Calculated properties

LuBiO (P4/nmm)
functional: HSE06
magnetic moment: 0.00 μB per formula unit